Q: What does Boltzmann equation in r2SCAN+U give for monoclinic BaV4O9 (P2/c, monoclinic) (remark: without scattering by spins)?
A: The lattice thermal conductivity anisotropy κ_max/κ_min at room temperature (r2SCAN+U, BTE) is 2.40, the smallest principal value of the lattice thermal conductivity tensor at room temperature from the Boltzmann transport equation with r²SCAN+U is 1.86 W/m-K and the isotropically averaged lattice contribution to the thermal conductivity at room temperature (DFT+U, r2SCAN functional) is 3.58 W/m-K.